Calculated properties

| formula | symmetry | method | result |
|---|---|---|---|
| Pb3MgO4 | P4/mmm | DFT (PBEsol) | cell volume (8 atoms) 134.4 Å³; volume per atom 16.80 Å³ |
| orthorhombic PtSi | Pnma | PET-OMAD-S (machine-learned potential) | volume of the conventional unit cell (8 atoms) 118.9 Å³; volume per atom 14.87 Å³ |
| PdHg | Pm-3m | DFT (r2SCAN) | cell volume 35.06 Å³; number of formula units Z 1 |
| CuTa₂(P₂O₇)₃ | P2₁/c | DFT (r2SCAN) | volume of the unit cell (Z = 2) 787.8 Å³ |